Formula  Space group  System  Theory  Remark  Result
In2SiTe  I-42d  holes  HSE06+SOC  -  Seebeck coefficient (1e+18 cm⁻³ doping, 600 K) 536 μV K⁻¹; Seebeck coefficient (1e+19 cm⁻³ doping, 600 K) 344 μV K⁻¹; Seebeck coefficient (1e+20 cm⁻³ doping, 600 K) 178 μV K⁻¹; Seebeck coefficient (1e+21 cm⁻³ doping, 600 K) 69 μV K⁻¹
CsAlS2  C2/c  on the lattice of CsAlSe2  TASK  doubtful  harmonic mean of the directional hole effective masses 2.809 m_e
rhombohedral Tl₄Y₃PaTe₈  R3̄m  -  r²SCAN+rVV10  -  Tl 6s electron count per atom (filled states) 1.9; band center ε_6s − EF of occupied Tl states -6.12 eV; Tl 6p electron count per atom (filled states) 1.0; Y 4d electron count per atom (filled states) 1.9; Pa 6d electron count per atom (filled states) 2.3; Pa 5f electron count per atom (filled states) 2.0
Cr5Se6S2  P-3m1  -  r²SCAN  -  bulk modulus K 57 GPa